Simulation summary

Compound, Space group, Theory, Result
Mg2BaF7, Cmmm, r2SCAN meta-GGA, electron density of states mass 29 m_e; effective density of conduction states at 300 K 4e+21 per cm³; hole mass 6.5 m_e; hole density of states mass 6.6 m_e; effective density of valence states at 300 K 4.2e+20 per cm³; distance to the next valence band of its spin 0.00 eV
Hf5P2Te4, R-3m, r2SCAN+rVV10, absorption of a small sphere in water (400 to 700 nm) 14 μm²/μm³; absorption of a small sphere in water (700 to 1350 nm) 5.4 μm²/μm³
NiCaBa, C2/m, r2SCAN+rVV10, field gradient Vzz (Ba) -7.75 ×10²¹ V/m²; field gradient's asymmetry (Ba) 0.35; quadrupole coupling size (Ba) 44.2 MHz; highest NQR line (Ba) 22.6 MHz; field gradient Vzz (Ca) 2.10 ×10²¹ V/m²; field gradient's asymmetry (Ca) 1
tetragonal TiAl(110)/cubic TiN(100) interface, -, r2SCAN+rVV10, work of separation 2.02 J/m²; shortest distance across 2.09 Å; contact potential 1.38 eV